Computed values

Formula; Symmetry; Case; Method; Lowest optical-branch frequency at the BZ center (negative for an imaginary mode) [cm-1]
Nb2Ru3Co; R-3m, rhombohedral; constrained to the Nb2Fe3Co lattice; PBEsol; -150.2
Sc4N2O3; C2/m; -; MACE-MPA-0 (machine-learned potential); 141.6
Cd2Zn2SeTe3; P3m1, trigonal; -; Stillinger-Weber (force field); 38.14
Hf3TiGe2; Fmm2, orthorhombic; -; PET-OMat-S (machine-learned potential); 92.91